According to r²SCAN+U, beta-Co₂SiO₄ has a net moment of 0.00 μB per formula unit.
According to r²SCAN, W₉C (space group C2/m) has a net moment of 0.00 μB per formula unit.
According to HSE06, Li₂V₃O₅ (space group P4₂/m) has a magnetic moment per formula unit of 0.00 μB.
At the r²SCAN+rVV10 level, Ba4AgBiTe2 (space group I4/mmm) shows a total spin moment per formula unit of 0.00 μB.
According to r²SCAN+U+rVV10, pyrochroite Mn(OH)2 (space group P-3m1) has a net moment per formula unit of 0.00 μB.
At the rev-vdW-DF2 level, SnO₂ (space group P3̄m1) shows a net magnetic moment of 0.00 μB per formula unit.
According to r²SCAN, EuPtGa (space group Pnma) has a total spin moment of 0.00 μB per formula unit.
At the r²SCAN level, Zn₄(NH₂)₄ClF₃ (space group Cm) shows a net magnetic moment of 0.00 μB/formula unit.
According to r²SCAN, Co₃H (space group P6₃22) has a magnetic moment of 5.03 μB/formula unit.
At the r²SCAN level, Na₂NiO₂ (space group R3̄m) (remark: another spin order may be lower) shows a total spin moment of 1.46 μB per formula unit.
According to r²SCAN, Ac₄Pt₃ (space group I4̄3d) has a total magnetic moment of 0.00 μB per formula unit.
According to r²SCAN+rVV10, NbReSe₄ (space group Cm) has a magnetic moment of 0.00 μB/formula unit.
At the r²SCAN+rVV10 level, SrAs (space group P6̄2m) shows a magnetic moment of 0.00 μB/formula unit.
According to HSE06, rock-salt SrTe (space group Fm-3m) has a magnetic moment of 0.00 μB per formula unit.
According to PBE+U, LaV₂PbO₆ (space group Cmmm) has a total spin moment of 0.00 μB per formula unit.
According to r²SCAN, Fe₂Pd₃Ag (space group P4/mmm) has a total magnetic moment per formula unit of 7.32 μB.
At the rev-vdW-DF2 level, GaAsSe₃ (space group Cmc2₁) shows a net magnetic moment of 0.00 μB/formula unit.
At the r²SCAN level, CoZn (space group P4/nmm) shows a net magnetic moment of 1.8 μB per formula unit.
At the r²SCAN+U level, RbNaPu2I8 (space group P2/m) shows a net moment per formula unit of 10.00 μB.
According to HSE06, KLiTe (space group P4/nmm) has a magnetic moment of 0.00 μB/formula unit.
At the r²SCAN level, LaLuSi₂Se₆ (space group R3) shows a magnetic moment of 0.00 μB/formula unit.
At the MS-PBEl level, NiPtO₃ (space group R3̄) shows a magnetic moment of 0.00 μB per formula unit.
At the r²SCAN level, ThNiH₃ (space group Cmcm) (remark: the magnetic order is undecided) shows a net magnetic moment of 0.12 μB/formula unit.
According to rev-vdW-DF2, Re₂SeTe₃ (space group P3m1) (remark: another spin order may be lower) has a magnetic moment per formula unit of 0.73 μB.
At the LDA level, HoB2 (space group P6/mmm) (remark: other calculations of this phase find no net moment) shows a magnetic moment per formula unit of 4.16 μB.
At the r²SCAN level, Cr2GeO5 (space group C2/c) shows a total spin moment of 0.00 μB per formula unit.
At the PBE level, La5Tl2PbN (space group I4/mcm) shows a total spin moment per formula unit of 0.00 μB.
At the r²SCAN level, NbMoO5 (space group P-1) shows a magnetic moment of 1.00 μB per formula unit.
At the LDA level, MnFeO₃ (space group R3c) (remark: not the ground state) shows a net magnetic moment of 0.00 μB per formula unit.
According to r²SCAN+rVV10, WNi₃P₄ (space group P2₁/m) has a total magnetic moment of 0.00 μB per formula unit.
At the r²SCAN level, Ag₆CrO₅ (space group Cmcm) (remark: another spin order may be lower) shows a total magnetic moment of 1.85 μB/formula unit.
According to r²SCAN, Li2CaH4 (space group Pnma) has a total spin moment of 0.00 μB per formula unit.